Y3Pd2Cu (P4/mmm) / SG4 / formation energy from the elements: -0.62 eV per atom